Computed values

When Ag2InAlTe4 (I-4) is calculated with r2SCAN+rVV10, the net moment is 0.00 μB/formula unit.